Simulation summary

LDA predicts that SrYAl4 (I-4m2) has a N(E) within ~0.2 eV of E_F of 0.638 states/eV per atom.

r2SCAN gives LaZnAl3 (I4mm) a density of electronic states at ε_F of 0.27 per eV per atom.

HSE06 predicts that VO (P4/nmm) has a theoretical band-gap energy of 0.00 eV.

r2SCAN predicts that CrUSe3 (Pnma) (at 300 K) has a lattice thermal conductivity κ_L in the a direction of 1.4 W/(m K), a κ_lat (b axis) of 1.2 W/(m K) and a phonon thermal conductivity parallel to c of 1.0 W/(m K).

r2SCAN+rVV10 gives Rb2NaTaS4 (P-1) an average Rb Bader charge of 0.84 e, an average Na Bader charge of 0.86 e, an average Ta Bader charge of 2.07 e and an average S Bader charge of -1.15 e.

r2SCAN gives LaCrSe3 (Pnma) a u_rms(La) along a at 298 K of 0.099 angstrom, a b-axis RMS displacement of La at 298 K of 0.073 angstrom, a r.m.s. amplitude of thermal vibration of La along the c-axis at T = 298 K of 0.091 angstrom, a u_rms(Cr) along a at 298 K of 0.080 angstrom, a b-axis RMS displacement of Cr at 298 K of 0.077 angstrom and a r.m.s. amplitude of thermal vibration of Cr along the c-axis at T = 298 K of 0.079 angstrom.

r2SCAN predicts that Yb2Mn12P7 (P-6) has an Yb 5d projected DOS at the Fermi level (states/eV per Yb atom) of 0.35, an Yb 4f projected DOS at the Fermi level (states/eV per Yb atom) of 0.76, a Mn 3d projected DOS at the Fermi level (states/eV per Mn atom) of 0.60 and a P 3p projected DOS at the Fermi level (states/eV per P atom) of 0.11.

r2SCAN+rVV10 predicts that BaBSe3 (P21/c) has a mean Bader atomic volume of barium of 27.5 Å³, a mean Bader atomic volume of boron of 8.6 Å³ and a mean Bader atomic volume of selenium of 33.0 Å³.

LDA predicts that Hf3ZrS2Se6 (Pm) (remark: doubtful: it includes the strain energy of another functional's geometry) has a heat of formation of -1.41 eV atom⁻¹.

r2SCAN predicts that BaMg2InGa (I4mm) has an occupation n_5p per Ba atom of 6.0, a band center ε_5p − E_F of occupied Ba states of -13.61 eV, an occupation n_5s per In atom of 1.5, a band center ε_5s − E_F of occupied In states of -5.42 eV, an occupation n_5p per In atom of 3.2 and a band center ε_5p − E_F of occupied In states of -1.57 eV.

r2SCAN predicts that Cu8Au2Ga (P-1) has a Cu 3d projected DOS at the Fermi level (states/eV per Cu atom) of 0.10, an Au 5d projected DOS at the Fermi level (states/eV per Au atom) of 0.087, a Ga 4s projected DOS at the Fermi level (states/eV per Ga atom) of 0.11 and a Ga 4p projected DOS at the Fermi level (states/eV per Ga atom) of 0.46.

r2SCAN gives Ga2SnF8 (P-3m1) a zz component of the Ga electric-field-gradient tensor in its principal axis system of 4.08 ×10²¹ V/m², a (V_xx − V_yy)/V_zz at the Ga site of 0.00, a Ga quadrupolar coupling magnitude of 16.9 MHz, a highest-frequency Ga NQR line of 8.44 MHz, a zz component of the Sn electric-field-gradient tensor in its principal axis system of 7.86 ×10²¹ V/m² and a (V_xx − V_yy)/V_zz at the Sn site of 0.00.